Within PBEsol+DMFT, D1a WNi4 is found to have a linear specific heat coefficient γ of 13.570 mJ/(mol K²).